{"formula": "KTlIn2Se4", "sg": "I422", "case": "temperature: 300", "xc": "derived from AMSET without the carriers' screening of phonons (r2SCAN's bands fitted to HSE06's, with spin-orbit coupling), and from the phonons' Boltzmann equation (r2SCAN+rVV10)", "dimensionless figure of merit at 600 K, optimised over electron concentration, with the phonon thermal conductivity scaled from 300 K": 0.69}
{"formula": "AgCdAlTe3", "sg": "I-42d", "case": "temperature: 300", "xc": "derived from AMSET without the carriers' screening of phonons (r2SCAN's bands fitted to HSE06's, with spin-orbit coupling), and from the phonons' Boltzmann equation (r2SCAN+rVV10)", "dimensionless figure of merit at 600 K, optimised over electron concentration, with the phonon thermal conductivity scaled from 300 K": 0.337}